Calculated properties

Task: estimate the anisotropic Eliashberg theory in r2SCAN result for ordered Y2Ga0.5Al0.5Si3 in P-6m2.
Answer: superconducting temperature by anisotropic Eliashberg theory in r2SCAN 7.8 K

Q: What does anisotropic Eliashberg theory in r2SCAN give for Y2LaB6C3 in R-3m?
A: The superconducting temperature by anisotropic Eliashberg theory in r2SCAN is 2.1 K.

Q: What does anisotropic Eliashberg theory in r2SCAN give for CdAgLi2 in Fm-3m?
A: The superconducting temperature by anisotropic Eliashberg theory in r2SCAN is 0.9 K.